Calculated properties

* FeCoO$_{3}$ (R3c): r²SCAN+U unit cell volume (hexagonal axes, 30 atoms) 280.5 Å³
* AlGaInN$_{3}$ (P3m1): DFT (PBE) unit cell volume 77.23 Å³, number of formula units Z 1